Formula; Symmetry; System; Method; Result
Bi2VSbO8; I-4; at 10 GPa; PBEsol; "frequency of the lowest Γ-point optical mode (negative values denote imaginary frequencies) 50.80 1/cm; average high-frequency dielectric constant 6.894; directionally averaged long-wavelength refractive index 2.626; birefringence (n_e − n_o) -0.100"
Cu3Mg2SbO6; R-3c; conduction electrons; HSE06 + SOC; "Seebeck coefficient at 300 K and a carrier concentration of 1e+18 cm⁻³ -431 μV K⁻¹; Seebeck coefficient at 300 K and a carrier concentration of 1e+19 cm⁻³ -238 μV K⁻¹; Seebeck coefficient at 300 K and a carrier concentration of 1e+20 cm⁻³ -84 μV K⁻¹"